Computed values

| compound | symmetry | system | method | remark | result |
|---|---|---|---|---|---|
| CoRuAl2 | P4/mmm | 1 + 1 superlattice | GGA-PBE | - | volume 13 Å³/atom |
| Tc2OsRh2 | R3m | - | r2SCAN meta-GGA | - | bulk modulus 326 GPa |
| BaCa2As2 | Cmc21 | - | SevenNet-l3i5 (machine-learned potential) | - | bulk modulus 34 GPa |
| TaMoN2 | Imm2 | - | WC | doubtful: it includes the strain energy of another functional's geometry | formation energy -0.9 eV/atom |
| AuAgIn | F-43m | - | GGA-PBEsol | - | density of states within about 0.2 eV of the Fermi level 0.390 states/eV per atom; mean Fermi velocity 11.27 10⁵ m/s; shear modulus (Hill average) 1.68 GPa; Young's modulus (Hill average) 5.01 GPa; elastic constant C11 90.64 GPa; elastic constant C12 87.82 GPa |
| zircon-type ScVO4 | I41/amd | - | r2SCAN meta-GGA | - | formation energy -3.1 eV/atom |
| K2PH2 | Imm2 | - | GGA-PBEsol | - | density 1.58 g/cm³ |
| B2 ruthenium monosilicide | - | -0.75% strain applied along the [110] axis | GGA-PBE | - | lowest optical phonon at the zone centre (negative if imaginary) 206.4 cm⁻¹ |